Calculated properties

crystal, symmetry, functional, result
Ca3Zn2Ga, P4/mmm, PET-OMat-S (machine-learned potential), unit cell volume (6 atoms) 149.9 Å³
C8H5ClN4, "P-1, #2", rVV10, unit cell volume 395.2 Å³; number of formula units Z 2; volume per atom 10.98 Å³
LuTlS2, "R-3m, #166", DFT (r2SCAN), unit cell volume (hexagonal axes) 300.7 Å³; number of atoms in the cell 12; volume per atom 25.06 Å³
Pt4S3Se5, "Pm, #6", r²SCAN+D3(BJ), unit cell volume 243.0 Å³; number of formula units Z 1
Si2Te3, "P-31m, #162", DFT-LDA, unit cell volume 266.7 Å³; number of formula units Z 2; volume per atom 26.67 Å³
Cu2GeSe2S, "Cc, #9", r²SCAN+rVV10, unit cell volume (Z = 4) 482.4 Å³; volume per atom 20.10 Å³
AgIr2W, "P4/mmm, #123", PET-MAD-S 1.6 (machine-learned potential), unit cell volume 61.56 Å³; number of atoms in the cell 4; volume per atom 15.39 Å³
LaCa, "Pm-3m, #221", DFT (PBEsol), unit cell volume 75.05 Å³; number of atoms in the cell 2
CsLiWO4, P2/c, DFT (r2SCAN), unit cell volume 220.1 Å³; number of atoms in the cell 14; volume per atom 15.72 Å³
SnNb2Te6, "C2/m, #12", DFT-LDA, unit cell volume 494.1 Å³; number of formula units Z 2
LiSr7Cu16O24, Pmm2, r²SCAN+U, unit cell volume 629.8 Å³; number of atoms in the cell 48
orthorhombic NaClO4, Cmcm, PBE0, unit cell volume (24 atoms) 332.9 Å³
YSc2N3, Pmmn, DFT (PBEsol), unit cell volume 146.5 Å³; number of formula units Z 2; volume per atom 12.21 Å³
C15 LuRh2, Fd-3m, B3LYP, unit cell volume (24 atoms) 422.9 Å³; volume per atom 17.62 Å³
SnP3, "R-3m, #166", PET-MAD-S 1.6 (machine-learned potential), unit cell volume (hexagonal axes) 500.5 Å³; number of formula units Z 6; volume per atom 20.85 Å³
KAsS2, "R-3m, #166", DFT (PBEsol), "unit cell volume (hexagonal axes, 12 atoms) 268.3 Å³; volume per atom 22.36 Å³"
AlInScN3, "Imm2, #44", DFT (PBE), unit cell volume (12 atoms) 132.8 Å³
AgMgTmSb2, "P3m1, #156", r²SCAN+rVV10, unit cell volume (Z = 1) 128.0 Å³
HfVO4, I41md, SevenNet-l3i5 (machine-learned potential), unit cell volume 277.5 Å³; number of formula units Z 4
TiSi2N4, "R3m, #160", GFN1-xTB (tight binding), "unit cell volume (hexagonal axes, 42 atoms) 374.9 Å³"
Bi3Ba2, "Immm, #71", r²SCAN+rVV10, unit cell volume 385.1 Å³; number of atoms in the cell 10
PbSnSTe, P21/m, DFT (r2SCAN), unit cell volume (8 atoms) 238.4 Å³; volume per atom 29.80 Å³
Ba2Pd4As2BiSb, "Cmcm, #63", PET-OMat-S (machine-learned potential), unit cell volume (40 atoms) 962.3 Å³
ScMoC2, P63/mmc, HSE12+SOC, unit cell volume (Z = 2) 86.90 Å³; volume per atom 10.86 Å³
CaGeO2S, "P4mm, #99", rMS-RPBEl, unit cell volume 76.97 Å³; number of formula units Z 1
L10 FeNi, P4/mmm, DFT (PBEsol), unit cell volume 21.52 Å³; number of atoms in the cell 2
cinnabar-phase CdTe, -, DFT (PBEsol), unit cell volume (Z = 3) 182.2 Å³
ZnPd6W, "P4/mmm, #123", MS-B86bl, unit cell volume (Z = 1) 116.5 Å³
ZnAu2GeS4, "I-42m, #121", DFT (r2SCAN), unit cell volume (Z = 2) 338.5 Å³; volume per atom 21.15 Å³
RuCuCaSi2, "I-4m2, #119", MACE-MPA-0 (machine-learned potential), unit cell volume (Z = 2) 166.5 Å³; volume per atom 16.65 Å³
hexagonal Laves phase Fe2Ti, -, PET-OMat-S (machine-learned potential), unit cell volume 152.1 Å³; number of formula units Z 4
Rb3K3Te2SSe3, R3, r²SCAN+D3(BJ)-ATM, unit cell volume (hexagonal axes) 1382 Å³; number of atoms in the cell 36